[r²SCAN+rVV10 with HSE06 band edges] Au₂SrS₂ in I4₁/amd, vacancy on the Sr sublattice (V_{Sr}), at the allowed chemical potentials that minimize its formation energy (remark: further charges may be stable): formation energy with Fermi level in mid gap = 0.58 eV
[r²SCAN with HSE06 band edges] BiIrSe in P213, Bi vacancy, in the growth that favours it most: formation energy with Fermi level in mid gap = 3.61 eV